Calculated properties

Within r²SCAN+U+rVV10, dirubidium chromium tetrachloride (No. 64) is found to have a volume of the unit cell of 801.6 Å³, a number of atoms in the cell of 28 and a volume per atom of 28.63 Å³. AgHf (No. 129) was studied in BLYP, where its unit cell volume equals 82.60 Å³, its number of formula units Z equals 2 and its volume per atom equals 20.65 Å³. cesium trichlorogermanate (No. 11) was studied in r2SCAN meta-GGA, where its unit cell volume (10 atoms) equals 344.3 Å³. Within r²SCAN+D3(BJ), CuP2BiSe6 (No. 148) is found to have a unit-cell volume (hexagonal axes) of 1506 Å³, a number of formula units Z of 6 and a volume per atom of 25.10 Å³.